Formula & Symmetry & Case & Functional & Remark & Result \\
\hline
rhombohedral Ca$_{3}$SiO$_{5}$ & No. 160 & oxygen-site nitrogen (N$_\text{O}$), Wyckoff site 9b, x = 0.12, y = 0.88, z = 0.46, growth conditions minimizing the defect formation energy & r²SCAN with HSE06 band edges & The perfect crystal gains by a distortion that a defect or a carrier set off in another calculation, so it is probably unstable at 0 K, and these numbers are for the undistorted form & ΔE$_{f}$(q = +3) with the Fermi energy at the VBM 0.64 eV; ΔE$_{f}$(q = +1) with the Fermi energy at the VBM 1.00 eV; ΔE$_{f}$(q = 0) with the Fermi energy at the VBM 2.19 eV; ΔE$_{f}$(q = -1) with the Fermi energy at the VBM 3.84 eV \\
Hg2GeSiAs4 & I-4 & Hg vacancy, site 2c at 0 0.5 0.25, in the growth that favours it most & r²SCAN+rVV10 with HSE06 band edges & - & ΔE$_{f}$(q = 0) with the Fermi energy at the VBM 0.95 eV; ΔE$_{f}$(q = -1) with the Fermi energy at the VBM 0.99 eV \\
Ca$_{5}$Sn$_{2}$As$_{6}$ & No. 55 & vacancy on the calcium sublattice (V$_\text{Ca}$), 4g position, fractional coordinates 0.13, 0.57, 0, growth environment where the defect forms most readily & r²SCAN+rVV10 with HSE06 band edges & - & ΔE$_{f}$(q = +2) with the Fermi energy at the VBM 1.94 eV; ΔE$_{f}$(q = 0) with the Fermi energy at the VBM 1.71 eV; ΔE$_{f}$(q = -1) with the Fermi energy at the VBM 1.73 eV; ΔE$_{f}$(q = -2) with the Fermi energy at the VBM 1.78 eV \\
AuAsOS & No. 4 & sulfur-site nitrogen (N$_\text{S}$), at (0.22, 0.2, 0.81) on Wyckoff site 2a, growth optimized to form this defect & r²SCAN with HSE06 band edges & further charges may be stable & ΔE$_{f}$(q = +1) with the Fermi energy at the VBM 3.12 eV; ΔE$_{f}$(q = 0) with the Fermi energy at the VBM 3.02 eV; ΔE$_{f}$(q = -1) with the Fermi energy at the VBM 4.26 eV \\